Simulation summary

- C11H18EuI2N4O3 in #2: r2SCAN+rVV10 magnetic moment 7.00 μB per formula unit
- B20 CrSi: BEEF-vdW net magnetic moment 0.6 μB per formula unit